Computed values

RS-DDH predicts that Ba1 Cd1 O6 Sr1 Te1 (space group Cm, #8) has a calculated energy band gap of 3.86 eV.
r2SCAN+rVV10 gives CsHfPS5 (space group P-1) a calculated energy band gap of 2.32 eV.
DFT-HSE06 predicts that a (001)-oriented surface of NbSn intermetallic (space group Cmcm, #63) (film thickness 4.4 Å) has a calculated energy band gap of 0.00 eV.
DFT-PBEsol gives MnPt<sub>2</sub>Pd<sub>8</sub> intermetallic (space group C2/m, #12) (AFM, alternating (010) planes) a calculated energy band gap of 0.00 eV.